Calculated properties

[r2SCAN] BaCaMg₂Sn₂ (space group P3̄m1): nearest-neighbour bond length d(Mg–Sn) = 2.91 Å, nearest-neighbour bond length d(Ca–Mg) = 3.23 Å, nearest-neighbour bond length d(Ba–Sn) = 3.72 Å
[LDA] Hf2NbRh6Zn3 (space group Immm): average DOS within approximately ±0.4 eV of the Fermi level = 0.459 states/eV per atom
[r2SCAN] Pt2PdSb (space group P4/mmm): L* = 83, CIELAB a* (+ red, − green) = -4, yellowness (b*) = 2, metric chroma C*_ab = 5
[PBEsol] CaHgCl2 (space group R-3m), +1.12% shear strain between [0001] and [11-20]: lowest optical phonon frequency at Γ (imaginary shown as negative) = 12.97 1/cm, orientationally averaged electronic relative permittivity ε_r,∞ = 3.321, orientationally averaged refractive index in the long-wavelength limit = 1.822
[r2SCAN with HSE06 band edges] bismuth oxide (space group P2₁/c), N incorporated on the O sublattice (NO), at (0.22, 0.05, 0.34) on a 4e lattice site (remark: further charges may be stable): unpaired electron number in the q = +3 state = 2, unpaired electron number in the q = -1 state = 0.00
[r2SCAN] MgCr₂Se₄ (space group Fd3̄m): volume per atom = 22.0 Å³ per atom
[HSE06] GeBO3 (space group R-3): magnetization M = 0.00 μ_B/atom
[AM05] InAl₂NP₂ (space group Imm2), external pressure of 4 GPa: volume per atom = 17.7 Å³ per atom
[r2SCAN] PbUV2O9 (space group P21/c): effective mass of holes at 6° to the a-axis = 2.5 mₑ, hole effective mass along b = 3.5 mₑ, hole effective mass at 6 degrees from the direction perpendicular to the ab plane = 3.8 mₑ
[r2SCAN] Ba₅NbN₅ (space group Pbcm): electron density-of-states effective mass = 0.51 mₑ, effective DOS N_c (T = 300 K) = 9.2e+18 cm⁻³, ΔE to next CB = 0.21 eV, effective mass of a hole (m*_h) = 3.9 mₑ, hole DOS effective mass = 4.2 mₑ, N_v at 300 K = 2.2e+20 cm⁻³
[r2SCAN] Ag₂Ga₂SeSTe₂ (space group C2), (001) in-plane biaxial strain of +0.5%: volume per atom = 26.7 Å³ per atom
[r2SCAN+rVV10] Fm-3m NbN(100) on P63/mmc Sc2O2S(0001) (remark: this method failed a lab check: work of separation): ideal work of separation = 1.67 J/m^2
[r2SCAN] Ge3O4 (space group Pbam), +3.38% shear strain between [100] and [010]: average nearest-neighbor distance = 1.927 Å, minimum first-shell distance around O = 1.891 Å, longest O bond length in the first coordination shell = 2.017 Å
[r2SCAN] Y4AlBi (space group F-43m): total spin magnetic moment with spin-orbit coupling = 0.82 μB per formula unit
[HSE06] InAlSb₂ (space group I4̄2d), Sb-on-Al antisite (SbAl): E(+2/+1) - E_VBM = 0.55 eV, E_CBM - E(+2/+1) = 0.78 eV, E(+1/0) - E_VBM = 0.96 eV, donor ionization energy (+1/0) = 0.37 eV
[HSE06] Sc₂TeSe₂ (space group Fddd): calculated direct band gap = 0.74 eV
[r2SCAN] V2Cr3Si3 (space group Ibam): elastic constant C44 = 85.9 GPa, elastic constant C55 = 117 GPa, elastic constant C66 = 126 GPa
[PET-OMat-S (machine-learned potential)] Hf5Bi4 (space group I4/m): volume per atom = 26.2 Å³ per atom
[r2SCAN+rVV10] BaAlCl₅ (space group C2/c): average QTAIM charge of Ba = 1.65 e, average QTAIM charge of Al = 2.46 e, average QTAIM charge of Cl = -0.82 e
[r2SCAN] LiSrBO3 (space group P21/c), at 600 K: lattice thermal conductivity κ_L in the a direction = 1.4 W/m-K, LTC along the b-axis = 2.0 W/m-K, lattice thermal conductivity along [001] = 1.6 W/m-K
[HSE06] monoclinic gallium oxide, Zn incorporated on the Ga sublattice adjacent to C incorporated on the O sublattice (ZnGa–CO) (remark: the host may rearrange around C_O–Zn_Ga(+5); C_O–Zn_Ga(+5) may not be converged): metastable E(+5/+4) - E_VBM = 2.22 eV, metastable E_CBM - E(+5/+4) = 1.96 eV
[r2SCAN] MgPt₂Zn₂Ga₂ (space group R3̄m), (112̄0) surface, 4.3 Å thin film: average DOS within approximately ±0.2 eV of the Fermi level = 0.448 states/eV per atom
[r2SCAN+rVV10] C₁₀H₁₈CaCl₂N₂O₄ (space group P2₁/c): bandgap pressure coefficient α_P = 45.2 meV/GPa, calculated bandgap volume deformation potential α_V = -0.97 eV, calculated V(∂E_g^dir/∂V) = -0.82 eV, inverse volume compressibility = 21.5 GPa
[r2SCAN] La₂MgSn₉ (space group P4/mmm): C_abs/V of a small sphere in water (400–700 nm) = 11 μm²/μm³, C_abs/V of a small sphere in water (700–1350 nm) = 2.0 μm²/μm³